SnCuLaTeSe2 [No. 63], 119Sn Mössbauer resonance | r²SCAN+rVV10 | isomer shift against CaSnO3 or SnO2 (Sn) 3.85 mm/s | quadrupole splitting (Sn) -0.25 mm/s | field gradient Vzz (Sn) 2.65 ×10²¹ V/m² | field gradient's asymmetry (Sn) 0.89
Sn2Au3Ge [No. 36], 119Sn Mössbauer resonance | DFT-r2SCAN | isomer shift against CaSnO3 or SnO2 (Sn) 2.39 mm/s | quadrupole splitting (Sn) 0.64 mm/s | field gradient Vzz (Sn) 6.68 ×10²¹ V/m² | field gradient's asymmetry (Sn) 0.98
Sn2Pt2CaBa [No. 164], 119Sn Mössbauer resonance | DFT-r2SCAN | isomer shift against CaSnO3 or SnO2 (Sn) 1.90 mm/s | quadrupole splitting (Sn) -1.58 mm/s | field gradient Vzz (Sn) 19.1 ×10²¹ V/m² | field gradient's asymmetry (Sn) 0.00